When Se on Te's site in Bi3SbTe6 in R-3m (site 3a at 0 0 0, in the growth that favours it most) is calculated with r2SCAN+rVV10 with HSE06 band edges, the formation energy with Fermi level at valence band top (charge -2) is 2.26 eV.

When Tb on the Sr site in BaSr3F8 in Pm-3m (in the growth that favours it most) is calculated with r2SCAN with HSE06 band edges (remark: further charges may be stable), the formation energy with Fermi level at valence band top (charge +1) is -6.92 eV, the formation energy with Fermi level at valence band top (charge -2) is 18.35 eV and the formation energy with Fermi level at valence band top (charge -3) is 27.41 eV.

We ran r2SCAN with HSE06 band edges on Zr on the Lu site in Ba3Lu4O9 in R3 (site 3a at 0 0 0.3, in the growth that favours it most) (remark: further charges may be stable) and found that its formation energy with Fermi level at valence band top (charge +1) is -3.68 eV.

When Mn on the Al site in Al2Se3 in Cc (site 4a at 0.03 0.25 0.5, in the growth that favours it most) is calculated with r2SCAN+rVV10 with HSE06 band edges, the formation energy with Fermi level at valence band top (charge -1) is 1.55 eV, the formation energy with Fermi level at valence band top (charge -2) is 4.92 eV and the formation energy with Fermi level at valence band top (charge -3) is 8.30 eV.